First-principles data

Ge$_{2}$TaSe$_{4}$ [C2/m] by r2SCAN+rVV10 → volume of the conventional unit cell (42 atoms) 958.9 Å³
CuCd$_{2}$InS$_{4}$ [I$\bar{4}$2m] by r2SCAN → volume of the conventional unit cell (16 atoms) 371.5 Å³
In$_{5}$AlN$_{6}$ [P$\bar{4}$m2] by r2SCAN → volume of the conventional unit cell (Z = 1) 175.4 Å³, volume per atom 14.61 Å³
LuAg [Pm-3m] by PBE+D3(BJ) → volume of the conventional unit cell 43.47 Å³, number of formula units Z 1